DFT results

Ga2Te2ClBr [P-1], P-1 order with 50% unlike pairs by r2SCAN+D4 -> volume 32.3 Å³/atom
Rh2CdGa [P4/mmm] by DFT-r2SCAN -> nearest neighbours (Rh–Ga) 2.58 Å, nearest neighbours (Rh–Cd) 2.80 Å
YTe [P-6m2] by r2SCAN+rVV10 -> absorption of a small sphere in water (400 to 700 nm) 12 μm²/μm³, absorption of a small sphere in water (700 to 1350 nm) 3.3 μm²/μm³
Ag2TcBr6 [R-3], sheet, 1-layer-thick film by optB88-vdW -> cleavage energy 0.40 J/m2
CdInAsS [R3m], T/K = 600 by r2SCAN+rVV10 -> lattice thermal conductivity (a) 4.9 W/(m K), lattice thermal conductivity (b) 4.9 W/(m K), lattice thermal conductivity (c) 4.7 W/(m K)
YTeH [P-6m2] by DFT-PBEsol -> elastic constant C13 42.52 GPa, elastic constant C33 155.3 GPa, elastic constant C44 69.52 GPa, Poisson's ratio (Hill average) 0.195, longitudinal speed of sound in a polycrystal 4.926 km/s, transverse speed of sound in a polycrystal 3.032 km/s
Ca4Al2N [I41/amd] by DFT-r2SCAN -> states at the Fermi level per eV per atom of its element (Ca 3d) 0.20, states at the Fermi level per eV per atom of its element (Al 3p) 0.47, states at the Fermi level per eV per atom of its element (N 2p) 0.022
CsCl-type PrZn by DFT-r2SCAN -> elastic constant (C11) 80.6 GPa, elastic constant (C12) 41.6 GPa, elastic constant (C44) 37.5 GPa
ZnCrTe2(110) [I-42d] by DFT-r2SCAN -> work function 5.06 eV
Ca(N2H4)2(BH4)2 [C2/m] by r2SCAN+rVV10 -> hole mass (at 22° from c) 2.2 m_e, hole mass (along b) 2.7 m_e, hole mass (at 14° from [101]) 6.2 m_e
Hg3CdS4 [I-42m] by r2SCAN+rVV10 -> highest mode slope 7.4 cm-1/GPa, highest mode Gruneisen parameter 1.61, least Gruneisen parameter of modes from 50 cm-1 1.2, bulk modulus 62 GPa
Au2Ge2BiSb [Pm] by TM -> density of states within about 0.2 eV of the Fermi level 0.453 states/eV per atom
BaSnO3 [R-3] by DFT-r2SCAN -> electron density of states mass 0.40 m_e, effective density of conduction states at 300 K 6.3e+18 per cm³, distance to the next conduction band 2.71 eV, hole mass 3.2 m_e, hole density of states mass 11 m_e, effective density of valence states at 300 K 9.7e+20 per cm³
LuBiO3 [Pnma] by DFT-r2SCAN -> bulk over shear modulus 2.08, longitudinal sound speed 4.74 km/s, transverse sound speed 2.57 km/s, mean sound speed 2.87 km/s, Debye temperature 351 K, minimum lattice thermal conductivity 0.93 W/(m K)
In4AlAs2Sb3 [Cm] by r2SCAN+rVV10 -> energy of formation -0.26 eV/atom
Ba9SrCa2 [P4/mmm] by BEEF-vdW -> density of states within about 0.4 eV of the Fermi level 1.516 states/eV per atom
Pb4Zr3TiO12 [P1] by DFT-r2SCAN -> strongest infrared line 254 cm-1, strongest infrared line's intensity 3344 km/mol, total infrared intensity 29766 km/mol, highest polar longitudinal frequency 800 cm-1
Zr3CoNiIrAl3(10-10) [P-6], Al-terminated, with Ir beneath by DFT-r2SCAN -> work function 4.57 eV
C32H24Br4N8O10Zn [P-1] by r2SCAN+rVV10 -> shear modulus 8.6 GPa, Young's modulus 22.5 GPa, Poisson ratio 0.31, density 2.13 g/cm³, hydrostatic bulk modulus 16.7 GPa, universal anisotropy index 5.3
monoclinic Cu2GeS3(11-1) [Cc], CuGe-terminated, with 2 S and CuGe beneath, from the bulk band edges by DFT-r2SCAN -> surface electron affinity 4.34 eV
V7Mo2(100) [C2/m], d_slab = 13.5 Å by HISS (remark: doubtful: it includes the strain energy of another functional's geometry) -> surface energy 2.96 J/m2
WAl5 [P6322] by DFT-r2SCAN -> plasma energy (a) 4.2 eV, plasma energy (c) 3.7 eV
TaCu2Zn [P4/mmm] by DFT-r2SCAN -> reflectance (450 nm) 36 %, reflectance (550 nm) 41 %, reflectance (633 nm) 58 %, reflectance (650 nm) 62 %
monolayer phosphorene on PtTe2 by r2SCAN+rVV10 with HSE06 band edges (remark: this method failed a lab check: a barrier's change between two contacts, against spectra) -> electron barrier 0.533 eV, hole barrier 0.985 eV